## chalcopyrite BeSiAs2 [I-42d]
r2SCAN+rVV10 results
magnetic moment per formula unit: 0.00 μB

## monoclinic rubidium niobium iodide Rb2NbI6 [C2/m]
r2SCAN+rVV10 results
magnetic moment per formula unit: 0.00 μB

## monoclinic barium gallium arsenide BaGa2As2 [P2_1/c]
hybrid DFT (HSE06) results
magnetic moment per formula unit: 0.00 μB

## tetragonal manganese zirconium oxide Mn2ZrO4 [P4_322]
DFT (r2SCAN) results
magnetic moment per formula unit: 0.00 μB